{"compound": "LiMgAuSn", "space_group": "F-43m", "method": "HSE06 with spin–orbit coupling", "intrinsic σ/τ at room temperature [×10¹⁸ per Ω m s]": 300, "intrinsic σ/τ at 600 K [×10¹⁸ per Ω m s]": 300, "intrinsic σ/τ at 900 K [×10¹⁸ per Ω m s]": 300}
{"compound": "YScCmSbO₇", "space_group": "Imma", "method": "r2SCAN shifted to the HSE06 gap", "refractive index n (λ → ∞)": 1.98, "high-frequency dielectric constant": 3.91, "n(589 nm)": 2.01, "birefringence Δn at long wavelengths": 0.011, "Δn at 589 nm": 0.011, "Abbe value": 43}
{"compound": "Y₆AsP₂S₃", "space_group": "C2/m", "method": "r²SCAN", "resistivity × MFP, worst axis [×10⁻¹⁶ Ω m²]": 20.8}
{"compound": "Cs₂Li₃I₅ (cesium lithium iodide)", "space_group": "C2/m", "system": "at 2 GPa", "method": "GGA-PBEsol", "first-shell Li bond distance (max.) [Å]": 3.088, "change in cell volume [%]": -11.23}
{"compound": "Cu₄Se (copper selenide)", "space_group": "P-42₁c", "method": "r²SCAN", "remark": "doubtful: it includes the strain energy of another functional's geometry", "formation enthalpy [eV per atom]": 0.21}
{"compound": "Zr₂Mn₂C₃ (zirconium manganese carbide)", "space_group": "C2/m", "method": "r2SCAN with spin–orbit coupling", "μ_orb of Zr (spins ∥ b) [μB]": 0.000}
{"compound": "BFN", "space_group": "Fm-3m", "method": "r2SCAN+U and HSE06", "high-frequency dielectric constant": 5.06, "phonon contribution to the static permittivity": 59.4, "refractive index n": 2.25, "birefringence": 0.000, "below-bandgap Fresnel reflectance": 0.148, "electronic polarizability volume [Å³ per formula unit]": 18.4}
{"compound": "CaLa₂Se₄ (calcium lanthanum selenide)", "space_group": "I-42d", "method": "r2SCAN+rVV10", "C11 [GPa]": 124, "C12 [GPa]": 28.6, "C13 [GPa]": 34.6, "C33 [GPa]": 114, "C44 [GPa]": 27.8, "C66 [GPa]": 27.8}
{"compound": "tetragonal YSi₂ (001)/tetragonal InGaAs₂ (100) [zincblende (110)] Schottky contact", "method": "r2SCAN+rVV10 with HSE06 band edges", "remark": "this method failed a lab check: a barrier's change between two metals on one substrate", "Schottky barrier height for electrons [eV]": 0.164, "Schottky barrier height for holes [eV]": 0.395}
{"compound": "junction between AlN and In₀.₀₆₂₅Al₀.₆₂₅Ga₀.₃₁₂₅N, pseudomorphic on AlN(10−10)", "method": "HSE06 with spin–orbit coupling", "remark": "this method failed a lab check: barrier for holes", "valence band step from In₀.₀₆₂₅Al₀.₆₂₅Ga₀.₃₁₂₅N to AlN [eV]": -0.368}
{"compound": "Sr4Se3S", "space_group": "R-3m", "system": "F on Se's site, site 6c at 0 0 0.25, in the growth that favours it most", "method": "r2SCAN+rVV10 with HSE06 band edges", "remark": "further charges may be stable", "formation energy (EF = Eg/2) [eV]": -0.11}
{"compound": "junction between AlP and Al₀.₅Ga₀.₅As₀.₅P₀.₅, pseudomorphic on GaP(001)", "method": "HSE06 with spin–orbit coupling", "conduction band step from AlP to Al₀.₅Ga₀.₅As₀.₅P₀.₅ [eV]": 0.336, "valence band step from Al₀.₅Ga₀.₅As₀.₅P₀.₅ to AlP [eV]": -0.698, "calculated band gap of AlP [eV]": 2.204, "calculated band gap of Al₀.₅Ga₀.₅As₀.₅P₀.₅ [eV]": 1.843}
{"compound": "iron(III) vanadate", "space_group": "Cmcm", "method": "r²SCAN", "formation enthalpy [eV per atom]": -2.15, "measured": "FeVO4 (P-1): formation enthalpy -277.72 kcal/mol (298 K)"}
{"compound": "Zn₂SnS₄ (zinc tin sulfide)", "space_group": "P-42m", "method": "r²SCAN", "pressure coefficient of the band gap dE_g/dP [meV/GPa]": 22.2, "calculated volume deformation potential of the band gap aV [eV]": -1.09, "calculated direct band gap deformation potential ∂Eg,dir/∂ln V [eV]": -1.09, "bulk modulus [GPa]": 49.2}
{"compound": "(102) SrZnPF surface", "space_group": "P4/nmm", "method": "r²SCAN", "valence band maximum below the vacuum level [eV]": 3.65}
{"compound": "(110) Ba₄GeSiS₈ surface", "space_group": "Pmc2₁", "system": "outermost layer 2 Ba, subsurface S", "method": "r2SCAN+rVV10", "tensile surface stress τ averaged over in-plane directions [N/m]": 0.1}
{"compound": "palladium monoxide", "space_group": "Fm-3m", "method": "r²SCAN", "maximum magnetic moment on an individual atom [μB]": 0.98, "spontaneous magnetization [T]": 0.00, "ferromagnetic stabilization energy relative to the lowest competing magnetic order [meV per magnetic atom]": -152.6}
{"compound": "Ac₂S₂Te", "space_group": "P-3m1", "method": "PET-OMat-S (machine-learned potential)", "cell volume per atom [Å³/atom]": 33.6}
{"compound": "double perovskite Ba₂NiMoO₆", "space_group": "Fm-3m", "method": "r²SCAN", "magnetic moment per atom [μ_B/atom]": 0.00}
{"compound": "β-gallia", "system": "Al-on-Ga substitution next to a Li-on-Ga substitution", "method": "PBE0", "Eb (> 0 is attractive) for (Al_{Ga}-Li_{Ga}) (q = +1) from Al_{Ga} (q = 0) + Li_{Ga} (q = +1) [eV]": 0.06, "Eb (> 0 is attractive) for (Al_{Ga}-Li_{Ga}) (q = 0) from Al_{Ga} (q = 0) + Li_{Ga} (q = 0) [eV]": -0.02, "Eb (> 0 is attractive) for (Al_{Ga}-Li_{Ga}) (q = -1) from Al_{Ga} (q = 0) + Li_{Ga} (q = -1) [eV]": -0.01, "Eb (> 0 is attractive) for (Al_{Ga}-Li_{Ga}) (q = -2) from Al_{Ga} (q = 0) + Li_{Ga} (q = -2) [eV]": 0.03}
{"compound": "Mg₆Bi₃Sb (magnesium bismuth antimonide)", "space_group": "Cmc2₁", "method": "r2SCAN+rVV10", "density [g/cm³]": 5.06}
{"compound": "(210) zinc blende indium(III) phosphide surface", "method": "r2SCAN+rVV10", "surface energy per unit area [J/m²]": 1.06, "measured": "InP (F-43m): surface energy 0.86 J/m² ((110) face, fracture surface energy)"}
{"compound": "Ni5SiSe2", "space_group": "I4/mmm", "system": "sheet, 1 layer", "method": "r2SCAN+D3(BJ)", "energy of cleavage [J/m²]": 0.64}
{"compound": "(010) intermetallic SrMg₂Pt surface", "space_group": "Cmcm", "system": "outermost layer Sr, subsurface 2 Mg", "method": "r²SCAN", "surface energy per unit area [J/m²]": 0.60}